DFT results

## C₁₈H₂₆N₂O₁₄S₂ (P1̄)
r²SCAN+rVV10 results
electron density-of-states effective mass: 7.5 mₑ
effective density of states in the conduction band at 300 K: 5.2e+20 cm⁻³
CB1–CB2 separation: 0.17 eV
effective mass (holes): 28 mₑ
hole density-of-states effective mass: 13 mₑ
effective density of states in the valence band at 300 K: 1.2e+21 cm⁻³